DFT results

Formula; Functional; Remark; Result
W–Mo–Si glass (50 at.% W, 31 at.% Mo and 19 at.% Si); r2SCAN meta-GGA; "a learned potential made the glass; this method failed its lab check"; "thermal conductivity (electron + phonon) at 100 K 2.01 W/(m·K); thermal conductivity (electron + phonon) at 150 K 2.86 W/(m·K); thermal conductivity (electron + phonon) at 200 K 3.68 W/(m·K); thermal conductivity (electron + phonon) at 250 K 4.48 W/(m·K); thermal conductivity (electron + phonon) at 400 K 6.91 W/(m·K); thermal conductivity (electron + phonon) at 500 K 8.55 W/(m·K)"
WAl glass (atomic ratio W:Al = 70:30); r2SCAN meta-GGA; "a learned potential made the glass; some cells are partly ordered; this method failed its lab check"; thermal conductivity (electron + phonon) at 600 K 8.82 W/(m·K)
W–Al–Nb glass (76 at.% W, 18 at.% Al and 6 at.% Nb); r2SCAN meta-GGA; "a learned potential made the glass; some cells are partly ordered; this method failed its lab check"; thermal conductivity (electron + phonon) at 600 K 9.78 W/(m·K)
Mo–B glass (72 at.% Mo and 28 at.% B); r2SCAN meta-GGA; "a learned potential made the glass; this method failed its lab check"; thermal conductivity (electron + phonon) at 600 K 11.6 W/(m·K)